Computed values

| Formula | Symmetry | Functional | Result |
|---|---|---|---|
| ScCuGe | Pnma | r2SCAN meta-GGA | mean Bader effective charge Q_B of Sc 1.56 e; mean Bader effective charge Q_B of Cu -0.33 e; mean Bader effective charge Q_B of Ge -1.23 e |
| La2CdO4 | C2/m | r2SCAN meta-GGA | mean Bader effective charge Q_B of La 2.12 e; mean Bader effective charge Q_B of Cd 1.12 e; mean Bader effective charge Q_B of O -1.34 e |
| WGa12Al6 | R-3 | r2SCAN meta-GGA | mean Bader effective charge Q_B of W -1.90 e; mean Bader effective charge Q_B of Ga -0.42 e; mean Bader effective charge Q_B of Al 1.15 e |
| Ba2CuZnSn2 | P-6m2 | r2SCAN meta-GGA | mean Bader effective charge Q_B of Ba 1.28 e; mean Bader effective charge Q_B of Cu -0.46 e; mean Bader effective charge Q_B of Zn -0.23 e; mean Bader effective charge Q_B of Sn -0.93 e |